At the DFT-LDA level, a freestanding sheet of BN (space group P$\bar{6}$m2, No. 187) (2 layers) shows a cleavage energy of 0.16 J/m2.
At the r²SCAN+D3(BJ) level, a freestanding sheet of CuSe (space group P4/nmm, No. 129) (1 layer) shows a cleavage energy of 0.63 J/m2.
At the PBE+D3(BJ) level, a sheet of YZrCl2 (space group R3m) (1 layer) shows a cleavage energy of 0.28 J/m2.
According to PBE+D3(BJ), a freestanding sheet of BiClTe (space group P6$_3$mc, No. 186) (3 layers) has a cleavage energy of 0.39 J/m2.
At the DFT-LDA level, a freestanding sheet of BP (space group P6$_3$/mmc, No. 194) (1 layer) shows a cleavage energy of 0.18 J/m2.
According to PET-OMAD-S+D3(BJ) (machine-learned potential), a freestanding sheet of Br$_6$PbSn (space group R3, No. 146) (1 layer) has a cleavage energy of 0.28 J/m2.
According to DFT-LDA, a freestanding sheet of 2H-S$_2$W (space group P6$_3$/mmc, No. 194) (2 layers) has a cleavage energy of 0.30 J/m2.
At the r²SCAN+rVV10 level, a freestanding sheet of ClINiO$_8$ (space group R3, No. 146) (2 layers) shows a cleavage energy of 0.25 J/m2.
According to PBE+D3(BJ), a freestanding sheet of InTe (space group R3m, No. 160) (3 layers) has a cleavage energy of 0.31 J/m2.
According to SevenNet-l3i5+D3(BJ) (machine-learned potential), a sheet of Bi2Te2S (space group R3m) (2 layers) has a cleavage energy of 0.44 J/m2.
According to rVV10, a sheet of GeBiSbTe4 (space group R3m) (2 layers) has a cleavage energy of 0.52 J/m2.
According to PET-OMat-S+D3(BJ) (machine-learned potential), a freestanding sheet of Sb$_2$Te$_3$ (space group Pnma, No. 62) (1 layer) has a cleavage energy of 0.43 J/m2.
According to optB88-vdW, a sheet of WMoS2Se2 (space group Cm) (2 layers) has a cleavage energy of 0.43 J/m2.
At the PBE+D3(BJ) level, a freestanding sheet of Ga$_4$Se$_3$Te (space group Cm, No. 8) (2 layers) shows a cleavage energy of 0.31 J/m2.
At the PET-MAD-S 1.6+D3(BJ) (machine-learned potential) level, a sheet of HfTiN2Cl2 (space group P21/m) (1 layer) shows a cleavage energy of 0.25 J/m2.
According to SevenNet-l3i5+D3(BJ) (machine-learned potential), a sheet of MgCdCl4 (space group C2/m) (2 layers) has a cleavage energy of 0.20 J/m2.
At the PBE+D3(BJ) level, a freestanding sheet of MoSe$_4$W (space group Pmma, No. 51) (1 layer) shows a cleavage energy of 0.57 J/m2.
At the PBE+D3(BJ) level, a freestanding sheet of HfTaTe$_4$ (space group P2/m, No. 10) (2 layers) shows a cleavage energy of 0.62 J/m2.
According to DFT-LDA, a freestanding sheet of graphite (C) (space group P6$_3$/mmc, No. 194) (1 layer) has a cleavage energy of 0.14 J/m2.
According to optB88-vdW, a freestanding sheet of CoFeO$_4$ (space group P2/m, No. 10) (1 layer) has a cleavage energy of 0.55 J/m2.
According to PET-MAD-S 1.6+D3(BJ) (machine-learned potential), a freestanding sheet of BiSbSeTe$_2$ (space group R3m, No. 160) (1 layer) has a cleavage energy of 0.38 J/m2.
According to DFT-LDA, a freestanding sheet of STeW (space group R3m, No. 160) (1 layer) has a cleavage energy of 0.43 J/m2.
At the DFT-LDA level, a freestanding sheet of BrPPt (space group P3m1, No. 156) (2 layers) (remark: doubtful: it includes the strain energy of another functional's geometry) shows a cleavage energy of 0.17 J/m2.
At the rev-vdW-DF2 level, a freestanding sheet of S$_8$SnTi$_2$Zr (space group P2, No. 3) (2 layers) (remark: doubtful: the cells may differ in a second way, such as a distortion that only some of them made, so their differences needn't come from the stated change) shows a cleavage energy of 0.34 J/m2.